Calculated properties

Ni₃Cd in No. 139 / r2SCAN / N(E) within ~0.2 eV of E_F: 1.004 states/eV per atom / Fermi-surface average of v_F: 2.437 10⁵ m/s / DOS spin polarization near E_F: -68.93 % / Voigt–Reuss–Hill shear modulus: 52.86 GPa / Young's modulus (Voigt–Reuss–Hill average): 143.2 GPa / C11: 198.9 GPa
AgCu₂Sn₂ in No. 187 / LDA / N(E) within ~0.2 eV of E_F: 0.371 states/eV per atom
MnAl6Ge2 in P-62m, on the lattice of MnAl6Sn2 / PBEsol / N(E) within ~0.2 eV of E_F: 0.351 states/eV per atom / DOS spin polarization near E_F: 6.94 % / max. atomic spin moment m_s: 0.703 μ_B / MAE per atom (> 0 for easy axis): 0.003 meV atom⁻¹ / MAE per unit volume (positive for easy-axis anisotropy): 0.027 MJ/m³ / orbital magnetic moment μ_L of the most magnetic species: 0.003 μ_B
TaRh₂(001) surface in No. 141, thickness t = 17.9 Å / PBEsol / N(E) within ~0.2 eV of E_F: 0.560 states/eV per atom
TaTi₅C₃ in No. 146 / PBEsol / N(E) within ~0.2 eV of E_F: 0.940 states/eV per atom / C11: 352.5 GPa / C12: 51.83 GPa / C13: 66.50 GPa / C33: 304.9 GPa / C44: 3.35 GPa
V₅WC₃ in No. 156, lattice parameters set to Nb₅WC₃ values / r2SCAN (remark: doubtful: a control may not isolate what it is meant to, or may not be quite as described) / N(E) within ~0.2 eV of E_F: 0.690 states/eV per atom
ordered Sn₀.₃₇₅Si₀.₁₂₅Ge₀.₅ in No. 8, pressure: 1 GPa / LDA / N(E) within ~0.2 eV of E_F: 0.071 states/eV per atom
Ga₂AlP₂As in No. 139 / PBEsol+D3(BJ) / N(E) within ~0.2 eV of E_F: 0.474 states/eV per atom